Bi25VO40 in C2 by r2SCAN => O 2p electron count per atom (filled states) 5.0, DOS-weighted average of E − E_VBM over occupied O 2p states -2.80 eV
InHf₃F₁₅ in #167 by r2SCAN => In 5s electron count per atom (filled states) 0.4, DOS-weighted average of E − E_VBM over occupied In 5s states -4.45 eV, In 5p electron count per atom (filled states) 0.5, DOS-weighted average of E − E_VBM over occupied In 5p states -2.63 eV, Hf 5d electron count per atom (filled states) 1.4, DOS-weighted average of E − E_VBM over occupied Hf 5d states -3.25 eV
La₂Rh₂Zn in #71 by r2SCAN => Zn 3d electron count per atom (filled states) 9.9, centre of gravity of the occupied Zn 3d states with respect to the Fermi energy -7.26 eV
Co2SbAs in Pmmn by r2SCAN => Co 3d electron count per atom (filled states) 8.0, centre of gravity of the occupied Co 3d states with respect to the Fermi energy -1.93 eV, Sb 5s electron count per atom (filled states) 1.7, centre of gravity of the occupied Sb 5s states with respect to the Fermi energy -10.06 eV, Sb 5p electron count per atom (filled states) 3.4, centre of gravity of the occupied Sb 5p states with respect to the Fermi energy -4.16 eV
HfNi5As in P4/mmm by r2SCAN => As 4p electron count per atom (filled states) 3.9, centre of gravity of the occupied As 4p states with respect to the Fermi energy -5.38 eV
Sc₅Mg₂Pd₂Ga in #127 by r2SCAN => Sc 3d electron count per atom (filled states) 1.9, centre of gravity of the occupied Sc 3d states with respect to the Fermi energy -1.62 eV, Pd 4d electron count per atom (filled states) 9.3, centre of gravity of the occupied Pd 4d states with respect to the Fermi energy -3.99 eV, Ga 4s electron count per atom (filled states) 1.3, centre of gravity of the occupied Ga 4s states with respect to the Fermi energy -6.42 eV
CuMnAsO₆ in #163 by r2SCAN+U => Cu 3d electron count per atom (filled states) 9.0, centre of gravity of the occupied Cu 3d states with respect to the Fermi energy -4.84 eV, Mn 3d electron count per atom (filled states) 4.8, centre of gravity of the occupied Mn 3d states with respect to the Fermi energy -4.15 eV, As 4s electron count per atom (filled states) 0.6, centre of gravity of the occupied As 4s states with respect to the Fermi energy -9.67 eV
Tl₂MgO₄ in #74 by r2SCAN => Tl 6s electron count per atom (filled states) 0.8, DOS-weighted average of E − E_VBM over occupied Tl 6s states -5.21 eV, Tl 6p electron count per atom (filled states) 0.8, DOS-weighted average of E − E_VBM over occupied Tl 6p states -2.83 eV, O 2p electron count per atom (filled states) 5.1, DOS-weighted average of E − E_VBM over occupied O 2p states -2.06 eV
CrNiRuGa in #216 by r2SCAN => Ga 4s electron count per atom (filled states) 1.2, centre of gravity of the occupied Ga 4s states with respect to the Fermi energy -7.57 eV, Ga 4p electron count per atom (filled states) 2.4, centre of gravity of the occupied Ga 4p states with respect to the Fermi energy -4.01 eV
LuRu₂Si₂ in #139 by r2SCAN => Si 3p electron count per atom (filled states) 2.8, centre of gravity of the occupied Si 3p states with respect to the Fermi energy -3.71 eV
CePtAl₅ in #123 by r2SCAN => Al 3p electron count per atom (filled states) 1.9, centre of gravity of the occupied Al 3p states with respect to the Fermi energy -3.43 eV
Ce₂Ru₂Sn in #65 by r2SCAN => Sn 5s electron count per atom (filled states) 1.4, centre of gravity of the occupied Sn 5s states with respect to the Fermi energy -7.46 eV, Sn 5p electron count per atom (filled states) 2.5, centre of gravity of the occupied Sn 5p states with respect to the Fermi energy -2.26 eV